## PaLaN$_{2}$Se (space group Amm2)
r²SCAN+rVV10 results
average sound velocity v$_{m}$: 2.60 km s⁻¹
fastest elastic wave speed in any crystal direction: 5.42 km s⁻¹
min. single-crystal sound speed (all directions): 1.49 km s⁻¹
longitudinal acoustic impedance of the polycrystalline aggregate: 35.1 MRayl
Cahill minimum thermal conductivity κ$_{min}$ at 300 K: 0.65 W/m·K

## ThCu$_{2}$Ba$_{2}$S$_{5}$ (space group C2/m)
r2SCAN results
average sound velocity v$_{m}$: 2.57 km s⁻¹
fastest elastic wave speed in any crystal direction: 4.56 km s⁻¹
min. single-crystal sound speed (all directions): 1.84 km s⁻¹
longitudinal acoustic impedance of the polycrystalline aggregate: 22.6 MRayl
Cahill minimum thermal conductivity κ$_{min}$ at 300 K: 0.56 W/m·K